Calculated properties

At the spin-polarised G0W0 from r2SCAN level, Mg4VO5 (magnesium vanadium oxide) (C2/m, no. 12) (start: r²SCAN) shows a margin from the conduction edge up to the lowest empty d level by G0W0 from r2SCAN of 1.35 eV.